With r2SCAN+rVV10 with HSE06 band edges, we obtain for a zirconium-for-praseodymium substitution in triclinic Rb3Pr3P4S16 (No. 2) (lattice site 2i, frac. coords [0.27, 0.98, 0.53]) a number of unpaired spins in the +1 charge state (4f electrons not counted) of 0.00, a number of unpaired spins in the 0 charge state (4f electrons not counted) of 1 and a number of unpaired spins in the -1 charge state (4f electrons not counted) of 0.00.
Calculations on tetragonal Mg6PdSn (No. 123) with DFT (r2SCAN) yield a lightness (L*) of 88, a redness (a*) of 3, a CIE b* of -1 and a CIELAB chroma C* of 3.
Calculations on tetragonal TaPd2Pt5 (No. 139) with DFT (r2SCAN) yield a modulus of rigidity (G) of 76.8 GPa, a Young's modulus E of 208 GPa, a Poisson's ratio ν of 0.36, a density ρ of 18.5 g/cm^3, a hydrostatic bulk modulus of 241 GPa and an A^U of 0.86.
Calculations on rhombohedral CaAlC (No. 166) with r2SCAN+rVV10 yield an average imaginary part of the interband relative permittivity (800–2500 nm) of 8.9.
With r2SCAN shifted to the HSE06 gap, we obtain for monoclinic K2Pt(CO3)2 (No. 12) an energy at which direct absorption first reaches 1 per micrometre of 4.77 eV, a computed offset of the absorption onset above the band gap of 1.60 eV, an energy at which direct absorption first reaches 10 per micrometre of 6.11 eV, an α_dir(589 nm) of 0.00 per μm and a photovoltaic efficiency limit of a 0.5 μm film from direct optical transitions of 0.2 %.
With r2SCAN with HSE06 band edges, we obtain for the Ir2Si–Si(110) interface, with Pd segregated at the interface (remark: this method failed its lab check) an n-type SBH of 0.65 eV and a p-type SBH of 0.47 eV.
With r2SCAN+U, we obtain for rhombohedral Zn11Fe6Ti6O32 (No. 166) a computed Eg (direct) of 2.22 eV.
Calculations on tetragonal RbNa2CuO2 (No. 107) (lattice fixed to that of KNa2CuO2) with LDA+U yield a computed bandgap energy of 1.86 eV.
With DFT (r2SCAN), we obtain for monoclinic Ag2Au2Zn (No. 15) a lightness (L*) of 94, a redness (a*) of -2, a CIE b* of 10 and a CIELAB chroma C* of 10.
Calculations on hexagonal La3TiSb5 (No. 193) with r2SCAN+SOC yield a D(E) averaged from about 0.4 eV below to about 0.4 eV above EF of 0.315 states/eV per atom.
With DFT (r2SCAN), we obtain for CoPd2Cu (R3m) a μ_Co of 2.21 μB.
With DFT (r2SCAN), we obtain for orthorhombic NaClF5 (No. 63) a R at λ = 450 nm of 19 %, a R at λ = 550 nm of 34 %, a R at λ = 633 nm of 37 % and a R at λ = 650 nm of 37 %.
Calculations on Ca4SbBr5 (C2/m) with AMSET (on r2SCAN's bands) yield an electron mobility in the photodiode of 18.2 cm² V⁻¹ s⁻¹ and a μp in the photodiode of 9.3 cm² V⁻¹ s⁻¹.
Calculations on electrons in rhombohedral CsTmS2 (No. 166) with r2SCAN with spin–orbit coupling yield a maximum PF/τ at 300 K of 11 ×10¹⁰ W/(m K² s), a maximum PF/τ at 600 K of 30 ×10¹⁰ W/(m K² s) and a maximum PF/τ at 900 K of 55 ×10¹⁰ W/(m K² s).
With DFT (r2SCAN), we obtain for Sc4InC2Sb (P-6m2) a R at λ = 450 nm of 41 %, a R at λ = 550 nm of 48 %, a R at λ = 633 nm of 53 % and a R at λ = 650 nm of 54 %.
Calculations on rhombohedral Ag2F3 (No. 167) with DFT (r2SCAN) yield a μ0M of 0.15 T and a spin polarization at EF of -100 %.
With r2SCAN+U, we obtain for tetragonal YMg30CrO32 (No. 123) a g(EF) of 0.034 per eV per atom.
Calculations on tetragonal BaPd2P2 (No. 139) (spin-orbit: if heavy) with r2SCAN with the coupling to phonons yield a Sommerfeld constant from r2SCAN with any spin-orbit coupling correction included of 12.19 mJ/(mol K²).
Calculations on YSc2Pt (Cmcm) with DFT (r2SCAN) yield a Fermi-level DOS including spin-orbit effects of 1.30 per eV per atom and a binding energy per atom relative to free atoms (SOC included) of 5.06 eV per atom.
Calculations on orthorhombic Lu2ZrO5 (No. 63) (for T = 600 K) with DFT (r2SCAN) yield a size of cubic forces relative to harmonic forces in per cent for classical thermal motion of 20, a four-phonon share of heat-carrying phonon scattering in per cent of 10 and a wave-like tunneling share of κL in percent of 8.
Calculations on cubic Rb2LiTbCl6(111) (No. 225) with DFT (r2SCAN) (remark: 4f levels left out) yield an E_vac − E_VBM of 6.65 eV.
With PET-OMat-S (machine-learned potential), we obtain for tetragonal ZnHfN2 (No. 141) a minimum optical phonon frequency ω_min at the Γ point (imaginary modes negative) of -80.50 1/cm.
With r2SCAN+rVV10, we obtain for a-Te58As36Ga6 (remark: a learned potential made the glass) a density ρ of 5.38 g/cm^3.
Calculations on B2 HfRu (No. 221) (spin-orbit: if heavy) with the Boltzmann equation for a metal (on r2SCAN's electron-phonon coupling, with PBEsol's spin-orbit correction) yield a resistivity due to phonon scattering at 300 K, calculated with the r2SCAN functional and any correction for spin-orbit interaction of 5.97 μΩ cm, a phonon-limited resistivity at 300 K along the most conductive direction (r2SCAN, with any spin-orbit correction) of 5.97 μΩ cm, a r2SCAN electrical resistivity anisotropy ratio (max/min, including any SOC correction) of 1.00, a r2SCAN electron mean free path at 300 K, including any spin-orbit correction of 49.0 nm, an electron mean free time in the Drude model at 300 K of 50.0 fs and a line resistivity at 8 nm linewidth and 300 K (square cross-section, r2SCAN with any spin-orbit coupling correction) of 38.4 μΩ cm.